Simulation summary

PBEsol predicts that Co₃Ta₃C (Fd3̄m, #227) has a theoretical density of 13.93 g cm⁻³ and an electronic DOS g(E_F) of 0.84 per eV per atom.